Simulation summary

formula & space group & system & theory & remark & result \\
\hline
tetragonal AgGaSiS$_4$ & I$\bar{4}$ & tin atom occupying a gallium lattice site & HSE06 & - & (0/+1) CTL above the VBM 2.16 eV; (0/+1) CTL below the CBM 1.40 eV; (-1/0) CTL above the VBM 2.22 eV; (-1/0) CTL below the CBM 1.33 eV \\
HgZnTe2 & P-4m2 & Te on Zn's site & r2SCAN+rVV10 with HSE06 band edges & further charges may be stable & (+1/+2) CTL above the VBM 0.01 eV; (+1/+2) CTL below the CBM 0.96 eV; (0/+1) CTL above the VBM 0.25 eV; (0/+1) CTL below the CBM 0.72 eV \\
cubic Mg$_3$BiN & Pm$\bar{3}$m & thulium atom occupying a magnesium lattice site & HSE06 & 4f levels left out & (0/+1) CTL above the VBM 1.26 eV; (0/+1) CTL below the CBM 0.00 eV \\
amorphous titanium-oxygen (33.3 at.% Ti and 66.7 at.% O) & - & gallium atom occupying a titanium site, mean over sites & HSE06 & this method failed its lab check; a learned potential made the glass; the carrier often lies away from the defect & (-1/0) CTL above the VBM 1.17 eV; (-1/0) CTL below the CBM 3.07 eV; (-2/-1) CTL above the VBM 3.60 eV; (-2/-1) CTL below the CBM 0.65 eV; (-3/-2) CTL above the VBM 3.74 eV; (-3/-2) CTL below the CBM 0.50 eV \\
AgIr(SO4)2 & C2/m & interstitial Ir & r2SCAN with HSE06 band edges & further charges may be stable & (+2/+3) CTL above the VBM 0.07 eV; (+2/+3) CTL below the CBM 3.56 eV; (0/+2) CTL above the VBM 0.23 eV; (0/+2) CTL below the CBM 3.40 eV; (-1/0) CTL above the VBM 3.02 eV; (-1/0) CTL below the CBM 0.61 eV \\
tetragonal YAgMgF$_6$ & P4$_2$nm & yttrium-on-magnesium antisite & HSE06 & - & (-1/+1) CTL above the VBM 3.76 eV; (-1/+1) CTL below the CBM 1.17 eV \\
triclinic NdMoO$_4$Br & P$\bar{1}$ & bromine vacancy defect, site 2i at 0.24 0.03 0.48 & r2SCAN with HSE06 band edges & further charges may be stable; 4f levels left out & (0/+1) CTL above the VBM 1.95 eV; (0/+1) CTL below the CBM 1.12 eV \\
triclinic ordered Hf$_{0.875}$Zr$_{0.125}$O$_2$ & P1 & hydrogen interstitial defect & DD-RSH-CAM & - & (-1/+1) CTL above the VBM 4.72 eV; (-1/+1) CTL below the CBM 2.23 eV \\
Mg6ZrO8 & Fm-3m & O vacancy, site 24e at 0.24 0 0 & DD-RSH-CAM & The perfect crystal gains by a distortion that a defect or a carrier set off in another calculation, so it is probably unstable at 0 K, and these numbers are for the undistorted form & (+1/+2) CTL above the VBM 4.15 eV; (+1/+2) CTL below the CBM 3.98 eV; (0/+1) CTL above the VBM 5.32 eV; (0/+1) CTL below the CBM 2.81 eV; (-1/0) CTL above the VBM 7.20 eV; (-1/0) CTL below the CBM 0.93 eV \\
monoclinic hafnium(IV) oxide & P2$_1$/c & indium-silicon pair (In$_{Hf}$–Si$_{Hf}$) & HSE06 & the host may rearrange around In_Hf–Si_Hf(+1); the host may rearrange around In_Hf–Si_Hf(+2) & (+1/+2) CTL above the VBM 0.21 eV; (+1/+2) CTL below the CBM 5.48 eV \\
monoclinic Sr$_2$VN$_3$ & C2/c & native nitrogen interstitial & DD-RSH-CAM & further charges may be stable & (+1/+3) CTL above the VBM 0.51 eV; (+1/+3) CTL below the CBM 2.54 eV; (0/+1) CTL above the VBM 1.11 eV; (0/+1) CTL below the CBM 1.94 eV; (-1/0) CTL above the VBM 2.38 eV; (-1/0) CTL below the CBM 0.68 eV \\
rhombohedral Sr$_3$ZnPtO$_6$ & R$\bar{3}$c & lithium atom occupying a strontium lattice site & HSE06 & further charges may be stable & (-1/0) CTL above the VBM 0.49 eV; (-1/0) CTL below the CBM 3.90 eV \\
hexagonal La$_3$CuGeS$_7$ & P6$_3$ & germanium vacancy defect & HSE06 & - & (-2/0) CTL above the VBM 1.44 eV; (-2/0) CTL below the CBM 1.26 eV; (-4/-2) CTL above the VBM 1.90 eV; (-4/-2) CTL below the CBM 0.81 eV \\
molybdic anhydride-II & - & antimony atom occupying a molybdenum lattice site & HSE06 & - & (+2/+3) CTL above the VBM 0.15 eV; (+2/+3) CTL below the CBM 3.39 eV \\
zinc-blende indium monophosphide & F$\bar{4}$3m & chlorine interstitial defect & r2SCAN+rVV10 with HSE06 band edges & - & (-1/+1) CTL above the VBM 1.07 eV; (-1/+1) CTL below the CBM 0.34 eV \\
wurtzite ZnO & P63mc & Ag on Zn's site next to interstitial H & r2SCAN & - & (0/+1) CTL above the VBM -0.02 eV \\